Simulation summary

With r2SCAN+rVV10, we obtain for KNI (P21/c) an absolute value of the nuclear quadrupole coupling constant of nitrogen of 5.50 MHz, a highest ν_NQR(N) of 4.13 MHz, a Vzz at the I nucleus of -1.75 ×10²¹ V/m², a η of the EFG at I of 0.29, an absolute value of the nuclear quadrupole coupling constant of iodine of 29.1 MHz and a highest ν_NQR(I) of 8.59 MHz.